Simulation summary

Cu₂ZnAsS₄ in I-42m by r²SCAN → optical dielectric constant (real part, 633 nm) 10, Im(ε) at 633 nm 4.9
Zr2S3 in P-31c by r²SCAN → optical dielectric constant (real part, 633 nm) -1.1, Im(ε) at 633 nm 4.5
CaHfZr2N4 in Imma by r²SCAN → optical dielectric constant (real part, 633 nm) -4.1, Im(ε) at 633 nm 2.0
palladium tin telluride (Pd₆SnTe) in P4/mmm by r²SCAN → optical dielectric constant (real part, 633 nm) -6.5, Im(ε) at 633 nm 30
CuZn intermetallic in Pnma by r²SCAN → optical dielectric constant (real part, 633 nm) -18, Im(ε) at 633 nm 4.9
ScZnSn intermetallic in P6₃/mmc by r²SCAN → optical dielectric constant (real part, 633 nm) 2.9, Im(ε) at 633 nm 24
CaZr₄Rh₅ intermetallic in P4/mmm by r²SCAN → optical dielectric constant (real part, 633 nm) -2.1, Im(ε) at 633 nm 12
Y₂PdAl₈ intermetallic in P4/mmm by r²SCAN → optical dielectric constant (real part, 633 nm) 6.6, Im(ε) at 633 nm 26
Ca3MgGa2 in P4/mmm by r²SCAN → optical dielectric constant (real part, 633 nm) -8.0, Im(ε) at 633 nm 11
SrCuSi2 in P21/m by r²SCAN → optical dielectric constant (real part, 633 nm) 3.6, Im(ε) at 633 nm 13
scandium molybdenum silicide (Sc₃Mo₂Si₃) in P6₃/mcm by r²SCAN → optical dielectric constant (real part, 633 nm) 0.39, Im(ε) at 633 nm 22
PuICl in P3m1 by r²SCAN+rVV10 → optical dielectric constant (real part, 633 nm) 2.7, Im(ε) at 633 nm 1.6
palladium boride (Pd₃B) in P6₃22 by r²SCAN → optical dielectric constant (real part, 633 nm) -7.0, Im(ε) at 633 nm 17
Ba₂Ag₄Zn₃Sn intermetallic in P-4m2 by r²SCAN → optical dielectric constant (real part, 633 nm) -15, Im(ε) at 633 nm 16
Y2RuZn in Fm-3m by r²SCAN → optical dielectric constant (real part, 633 nm) 1.6, Im(ε) at 633 nm 14
indium niobium sulfide (InNb₄S₈) in F-43m by r²SCAN → optical dielectric constant (real part, 633 nm) 12, Im(ε) at 633 nm 3.9
yttrium gold germanide (Y₃AuGe₃) in C2/m by r²SCAN → optical dielectric constant (real part, 633 nm) 8.7, Im(ε) at 633 nm 17
strontium rhodium silicide (SrRhSi₂) in R-3m by r²SCAN → optical dielectric constant (real part, 633 nm) -1.6, Im(ε) at 633 nm 7.8
Sc₅As₄Te in Immm by r²SCAN → optical dielectric constant (real part, 633 nm) 10, Im(ε) at 633 nm 10
ScPd₂Cd intermetallic in Fm-3m by r²SCAN → optical dielectric constant (real part, 633 nm) -0.57, Im(ε) at 633 nm 7.1
calcium lanthanum bismuth nitride (CaLa₂BiN) in P4/mmm by r²SCAN+rVV10 → optical dielectric constant (real part, 633 nm) 0.88, Im(ε) at 633 nm 2.4
SrCa₅Ga₆ intermetallic in Cmmm by r²SCAN → optical dielectric constant (real part, 633 nm) -12, Im(ε) at 633 nm 11
strontium palladium germanide (Sr₂Pd₂Ge) in C2/c by r²SCAN → optical dielectric constant (real part, 633 nm) -1.9, Im(ε) at 633 nm 14
Ba₂Al₂Sn₅ intermetallic in P4/mmm by r²SCAN → optical dielectric constant (real part, 633 nm) -16, Im(ε) at 633 nm 23
rubidium in Im-3m by r²SCAN → optical dielectric constant (real part, 633 nm) -2.5, Im(ε) at 633 nm 0.45
indium tin selenide (In₃Sn₃Se₈) in R-3m by r²SCAN+rVV10 → optical dielectric constant (real part, 633 nm) 9.8, Im(ε) at 633 nm 5.3
Mg₅AgIn intermetallic in P4/mmm by r²SCAN → optical dielectric constant (real part, 633 nm) -27, Im(ε) at 633 nm 16
WRh₄Pt₄ intermetallic in I4/mmm by r²SCAN → optical dielectric constant (real part, 633 nm) -16, Im(ε) at 633 nm 46
barium indium silicide (Ba₃In₂Si₄) in C2/m by r²SCAN → optical dielectric constant (real part, 633 nm) 11, Im(ε) at 633 nm 17
La₆P₃TeSe₂ in C2/m by r²SCAN+rVV10 → optical dielectric constant (real part, 633 nm) 5.1, Im(ε) at 633 nm 1.1
Sr₂Pd₃ZnAl₄ intermetallic in P-4m2 by r²SCAN → optical dielectric constant (real part, 633 nm) -13, Im(ε) at 633 nm 13
yttrium hafnium indium nitride (Y₂HfInN) in P4/mmm by r²SCAN → optical dielectric constant (real part, 633 nm) 5.5, Im(ε) at 633 nm 23